1. Be4PoTe3 (Pmn21), interstitial H: the study of a defect (r²SCAN, against HSE06's band edges) mid-gap defect formation energy in the most favourable chemical-potential limit 1.36 eV
2. ZnBe4Te5 (zinc beryllium telluride) (R3m, no. 160), hydrogen interstitial: the study of a defect (r²SCAN, against HSE06's band edges) mid-gap defect formation energy in the most favourable chemical-potential limit 1.34 eV
3. Hf3GeO8 (P-43m, no. 215), oxygen vacancy: the study of a defect (r²SCAN, against HSE06's band edges) mid-gap defect formation energy in the most favourable chemical-potential limit 1.68 eV
4. K2Te (Fm-3m), interstitial H: the study of a defect (r²SCAN, against HSE06's band edges) mid-gap defect formation energy in the most favourable chemical-potential limit 1.86 eV
5. Ba3TaAs3O (Pnma, no. 62), substitutional rhodium impurity at the tantalum site: the study of a defect (r²SCAN+rVV10, against HSE06's band edges) mid-gap defect formation energy in the most favourable chemical-potential limit 2.77 eV, mid-gap defect formation energy minimised over sites and allowed chemical potentials 2.77 eV
6. Gd2S3-type yttrium(III) oxide, fluorine interstitial: the study of a defect (r²SCAN, against HSE06's band edges, with one trapped carrier's self-interaction removed) mid-gap defect formation energy in the most favourable chemical-potential limit 1.82 eV, formation energy of interstitial F at mid-gap, referenced to elemental F -1.93 eV
7. ZnBeGe2N4 (I-4), Au on Ge's site: the study of a defect (r²SCAN, against HSE06's band edges) mid-gap defect formation energy in the most favourable chemical-potential limit 6.66 eV, mid-gap defect formation energy minimised over sites and allowed chemical potentials 6.66 eV
8. orthorhombic calcium metagermanate perovskite, chlorine interstitial: the study of a defect (r²SCAN, against HSE06's band edges, with one trapped carrier's self-interaction removed) mid-gap defect formation energy in the most favourable chemical-potential limit 7.72 eV, ΔE_f of the interstitial (E_F at mid-gap, μ of the pure element) 6.52 eV
9. CuZn2GaTe4 (copper zinc gallium telluride) (I-42m, no. 121), substitutional lithium impurity at the zinc site: the study of a defect (r²SCAN, against HSE06's band edges) mid-gap defect formation energy in the most favourable chemical-potential limit -0.16 eV
10. Tl8Ge5O14 (R-3c), interstitial H: the study of a defect (r²SCAN, against HSE06's band edges) mid-gap defect formation energy in the most favourable chemical-potential limit 0.80 eV
11. Pb2SbI (R-3m, no. 166), cobalt interstitial: the study of a defect (r²SCAN+rVV10, against HSE06's band edges) mid-gap defect formation energy in the most favourable chemical-potential limit 1.81 eV, ΔE_f of the interstitial (E_F at mid-gap, μ of the pure element) 1.81 eV
12. Cu2MgSnTe4 (copper magnesium tin telluride) (I-42m, no. 121), hydrogen interstitial: the study of a defect (r²SCAN+rVV10, against HSE06's band edges) mid-gap defect formation energy in the most favourable chemical-potential limit 1.75 eV
13. ZnTa2O6 (Pbcn), interstitial As: the study of a defect (r²SCAN, against HSE06's band edges) mid-gap defect formation energy in the most favourable chemical-potential limit 0.71 eV, ΔE_f of the interstitial (E_F at mid-gap, μ of the pure element) 0.71 eV
14. 24R-silicon carbide, substitutional cadmium impurity at the silicon site: the study of a defect (r²SCAN, against HSE06's band edges) mid-gap defect formation energy in the most favourable chemical-potential limit 5.52 eV
15. In2WO6 (indium tungsten oxide) (P212121, no. 19), zinc interstitial: the study of a defect (r²SCAN, against HSE06's band edges, with one trapped carrier's self-interaction removed) mid-gap defect formation energy in the most favourable chemical-potential limit -0.41 eV, ΔE_f of the interstitial (E_F at mid-gap, μ of the pure element) -1.71 eV
16. GaAlSbAs (R3m, no. 160), fluorine interstitial: the study of a defect (r²SCAN, against HSE06's band edges) mid-gap defect formation energy in the most favourable chemical-potential limit 2.11 eV, ΔE_f of the interstitial (E_F at mid-gap, μ of the pure element) -2.77 eV